Crystal & Symmetry & Functional & Result \\
\hline
Mg4VN4 & P-43m & PET-OMat-S (machine-learned potential) & unit-cell volume 111.8 Å³; number of atoms in the cell 9 \\
RhZrAs & F-43m & r²SCAN & unit-cell volume (12 atoms) 224.2 Å³ \\
PdCsCl3 & Ibam & PBEsol & unit-cell volume (40 atoms) 1241 Å³; volume per atom 31.03 Å³ \\
AlPd3 & Fm-3m & PET-MAD-S 1.6 (machine-learned potential) & unit-cell volume (16 atoms) 234.4 Å³ \\
LiGe & I41/amd & r²SCAN & unit-cell volume 376.6 Å³; number of atoms in the cell 24 \\
NbTiBa2O6 & P4/mmm & PBE & unit-cell volume 136.3 Å³; number of formula units Z 1 \\
Ni2Co9Fe & P3m1 & PBEsol & unit-cell volume (Z = 1) 125.4 Å³ \\
NbRb3O8 & I-42m & MACE-MPA-0 (machine-learned potential) & unit-cell volume 425.4 Å³; number of formula units Z 2 \\